Computed values

| Compound | Symmetry | System | Theory | Remark | Result | measured |
|---|---|---|---|---|---|---|
| Zr4SiN2 | Cmcm | - | r2SCAN | - | resistivity rise at 300 K 0.41 % per K; resistivity at 77 K 7.4 μΩ cm; resistivity of 8nm wire along best of three axes at 300 K 57 μΩ cm; current weighted mean free path at 300 K 3.6 nm; Drude lifetime at 300 K 8.7 fs; electronic thermal conductivity by Wiedemann Franz at 300 K 11 W/(m K) | - |
| BaSrIn4O8 | P-31m | - | r2SCAN+D3(BJ)-ATM | - | mean electron effective mass 0.30 electron masses | - |
| V$_{2}$MoO$_{5}$ | C2/c, #15 | - | r2SCAN+U | - | density 5.41 g/cm³; energy above competing phases 14 meV/atom; states at Fermi level 0.08 per eV per atom | - |
| Si$_{0.69}$Y$_{0.31}$O$_{1.342}$N$_{0.335}$ glass | - | - | r2SCAN+rVV10 | a learned potential made the glass | density 3.49 g/cm³ | - |
| VAu | P4/nmm, #129 | P = 16 GPa | LDA | - | density of states within about 0.2 eV of the Fermi level 1.377 states/eV per atom; mean Fermi velocity 2.040 10⁵ m/s; largest spin moment on one atom 0.000 μB | - |
| RhIn$_{6}$Sb$_{2}$ | P-62m, #189 | - | r2SCAN+rVV10 | - | states at Fermi level with spin-orbit coupling 0.35 per eV per atom | - |
| LiAg$_{3}$TiSe$_{4}$ | P-43m, #215 | - | r2SCAN+rVV10 | - | energy above hull 59 meV/atom; cohesive energy 3.66 eV/atom; density 5.14 g/cm³ | - |
| Bi$_{12}$GeO$_{20}$ | I23, #197 | - | HSE06 | - | calculated band gap 3.62 eV | band gap = 3.25 eV (photoconductivity) |
| Y$_{2}$Zn$_{4}$GaAl$_{3}$ | P-4m2, #115 | neutral gallium-on-aluminum antisite (4-fold site), 30-atom simulation cell | PBEsol | - | density of states within about 0.4 eV of the Fermi level 0.274 states/eV per atom | - |
| BiF$_{3}$ | P6$_{3}$/mmc, #194 | P = 5 GPa | HSE06 | - | lattice constant a 4.034 Å; lattice constant c 7.089 Å; density 8.843 g/cm³; mean distance to the nearest neighbour 2.328 Å; shortest distance from Bi to its first shell of neighbours 2.328 Å; longest distance from Bi to its first shell of neighbours 2.628 Å | BiF3 (cubic D03 type, Fm-3m) at ambient pressure: density = 8.73 g/cm³ |
| La$_{3}$CrWO$_{6}$S$_{3}$ | P6$_{3}$/m, #176 | - | r2SCAN | - | bulk modulus 110 GPa | - |
| LaIr$_{2}$Al$_{9}$ | I4$_{1}$/amd, #141 | - | r2SCAN | - | nearest neighbours (Ir–Al) 2.59 Å; nearest neighbours (La–Al) 3.34 Å | - |
| a-Si0.71Y0.29O0.95N0.61 | - | - | r2SCAN+rVV10 | a learned potential made the glass | harmonic heat capacity (100 K) 0.201 J/(g K); harmonic heat capacity (150 K) 0.321 J/(g K); harmonic heat capacity (200 K) 0.423 J/(g K); harmonic heat capacity (250 K) 0.508 J/(g K); harmonic heat capacity (300 K) 0.577 J/(g K); harmonic heat capacity (400 K) 0.679 J/(g K) | - |
| PaNS | P4/nmm | - | r2SCAN shifted to the HSE06 gap | - | calculated onset above band gap 0.67 eV; onset of direct absorption at 10 per μm 1.82 eV; direct absorption at 589 nm 22 per μm; efficiency of an ideal solar cell 0.5 μm thick by direct absorption 12.4 % | - |
| Pt$_{3}$Pb$_{2}$Se$_{2}$ | R-3m, #166 | without spin polarization | r2SCAN+rVV10 | - | density 12.46 g/cm³; cohesive energy 4.61 eV/atom; states at Fermi level 0.265 per eV per atom | - |
| La$_{4}$N$_{2}$S$_{3}$ | C2/c, #15 | - | r2SCAN | - | energy above hull 0.0 meV/atom; cohesive energy 6.01 eV/atom; density 5.28 g/cm³ | - |
| TaPd$_{4}$Cu | C2/m, #12 | - | r2SCAN | - | permittivity at 633 nm (ε1) 5.4; permittivity at 633 nm (ε2) 29 | - |
| MnSnF$_{4}$ | I4$_{1}$md, #109 | - | r2SCAN+U shifted to the HSE06 gap | - | refractive index at long wavelengths 1.72; electronic permittivity 2.97; refractive index at 589 nm 1.77; birefringence at long wavelengths 0.019; birefringence at 589 nm 0.011; Abbe number 22 | - |
| zircon-type YAsO$_{4}$ | I4$_{1}$/amd, #141 | interstitial arsenic | r2SCAN with HSE06 band edges | - | zero phonon line (electron capture at charge +2) 3.42 eV; relaxation energy (electron capture at charge +2) 0.68 eV; mean phonon energy (electron capture at charge +2) 116 meV; classical barrier to nonradiative capture (electron capture at charge +2) 2.77 eV; emission peak if radiative (electron capture at charge +2) 2.74 eV; emission width at 300 K (electron capture at charge +2) 0.67 eV | - |
| Na$_{8}$Ga$_{2}$O$_{7}$ | P2$_{1}$/c, #14 | - | r2SCAN shifted to the HSE06 gap | - | onset of direct absorption at 1 per μm 4.01 eV; calculated onset above band gap 0.03 eV; onset of direct absorption at 10 per μm 4.51 eV; direct absorption at 589 nm 0.00 per μm; efficiency of an ideal solar cell 0.5 μm thick by direct absorption 0.0 % | - |
| BiMgMnO$_{6}$ | P-1, #2 | - | r2SCAN | - | volume 11.2 Å³ per atom | - |
| cubic LaMn$_{7}$O$_{12}$ | - | (100) surface, top layer a half layer of O, then LaMn$_{3}$O$_{4}$ | r2SCAN | - | work function 3.90 eV | - |
| NiAl$_{2}$ | Fm-3m, #225 | - | r2SCAN | - | volume 14.9 Å³ per atom | - |
| BaLaFe$_{4}$As$_{4}$ | P4/mmm, #123 | (001) surface | r2SCAN | - | surface energy 0.67 J/m² | - |